When LISe [R-3m] is calculated with DFT-PBEsol, the unit cell volume (hexagonal axes) is 252.6 Å³ and the number of formula units Z is 3.

We ran DFT-PBEsol on Hf2ZrGeO8 [C2/m] and found that its volume of the conventional unit cell (Z = 2) is 280.3 Å³.

When cubic double perovskite Ba2ScTaO6 is calculated with BEEF-vdW, the volume of the unit cell (40 atoms) is 575.1 Å³ and the volume per atom is 14.38 Å³.

We ran DFT-r2SCAN on Ni9Te8 [P-6m2] and found that its unit cell volume is 300.7 Å³ and its number of atoms in the cell is 17.